First-principles data

DFT-r2SCAN run on La2MnRh4Ge3 [P-4m2], neutral C at an interstitial site (C_i), simulation box of 30 atoms (remark: not the ground state) finished: maximum atomic displacement in the host lattice = 0.252 Å
DFT-r2SCAN run on Y3O [P6_322], neutral O self-interstitial (O_i), simulation box of 24 atoms finished: maximum atomic displacement in the host lattice = 0.060 Å
DFT-r2SCAN run on Sc2Se [P-3m1], neutral O at an interstitial site (O_i), simulation box of 27 atoms finished: maximum atomic displacement in the host lattice = 0.180 Å
DFT-r2SCAN run on Pd9AgSn2 [P4/mmm], neutral C at an interstitial site (C_i), simulation box of 24 atoms finished: maximum atomic displacement in the host lattice = 0.180 Å
DFT-r2SCAN run on Sr2Pd4P3Sb [P-4m2], neutral H interstitial, 30-atom cell finished: maximum atomic displacement in the host lattice = 0.518 Å
r2SCAN+D3(BJ) run on Sn4S4Se3Te [Pm], neutral Li at an interstitial site (Li_i), simulation box of 24 atoms finished: maximum atomic displacement in the host lattice = 0.215 Å
DFT-r2SCAN run on cubic potassium metatantalate, neutral H at an interstitial site (H_i), simulation box of 40 atoms finished: maximum atomic displacement in the host lattice = 0.157 Å
DFT-r2SCAN run on galena (lead monosulfide), neutral Pb self-interstitial (Pb_i), simulation box of 32 atoms finished: maximum atomic displacement in the host lattice = 0.491 Å